| Formula | Space group | Functional | Remark | Net magnetic moment [μB per formula unit] |
|---|---|---|---|---|
| Fe3N4 | Fd-3m | GGA-PBEsol | doubtful: a reported test of magnetic order or of stability may not show what is said of it; another spin order may be lower | 2.90 |
| Ba3O9RaSr | P4/nmm | r²SCAN | - | 0.00 |
| Ge3La2O2Sc4 | I4/mmm | r²SCAN | - | 1.58 |
| nickel trihydroxide (Ni(OH)3) | P1 | r2SCAN+U+rVV10 | - | 1.00 |
| WReSe4 | P-6m2 | GGA-PBE | - | 0.03 |
| FeIr6Nb | P-6m2 | DFT-LDA | not the ground state | 2.68 |
| BeCsTe3Y | Cmcm | r2SCAN+rVV10 | - | 0.00 |
| NiPtP4 | P21/c | r2SCAN+rVV10 | - | 0.00 |
| FeCo3Ge | Cmcm | r²SCAN | - | 7.56 |
| B2CoFe | Amm2 | PW91 | other calculations of this phase find no net moment | 0.67 |
| Ca2ZrRuO6 | I4/m | HSE | another spin order may be lower | 2.0 |
| Li2CO3·H2O | P2_1/c | HSE06+D3 | - | 0.00 |
| Dy2CO | R-3m | r²SCAN | 4f moments left out | 0.00 |
| AlCoGa | I4/mmm | r²SCAN | - | 0.00 |
| LiMnPO4 | P-421m | PBE+U | not the ground state | 5.00 |
| GaRuO4 | P21/c | r²SCAN | - | 0.00 |
| SiTcTi | Pnma | r²SCAN | - | 0.00 |
| VW9 | I4/mmm | r²SCAN | - | 0.00 |
| Ca4Cl6O | P6_3mc | HSE | - | 0.00 |
| LiZrGe | P4/nmm | r²SCAN | - | 0.00 |
| CN2Ti3 | P-3m1 | r²SCAN | - | 0.00 |
| NiO6RhTe | P4_2nm | r²SCAN | - | 3.00 |
| GdAlO3 perovskite | Pnma | r²SCAN | other calculations of this phase find no net moment | 7.0 |
| Hf2N3Sc | C2/m | r2SCAN+rVV10 | - | 0.00 |
| InPd2Pu2 | P4/mbm | HSE | not the ground state | 10.58 |
| AsC2Mn4Si | P-6m2 | DFT-LDA | not the ground state | 5.00 |
| AuCl4Na | Cmc2_1 | r²SCAN | - | 0.00 |
| Co3Ga4Mn | P4/mmm | r²SCAN | - | 2.13 |
| Mg2Ni3Ge | R-3m | r²SCAN | - | 0.00 |
| BaF6RbZn | Imma | r²SCAN | - | 0.00 |
| Fe3MnPd12 | P4/mmm | r²SCAN | - | 18.22 |
| Sc2Cd2O | P-3m1 | r2SCAN+rVV10 | - | 0.00 |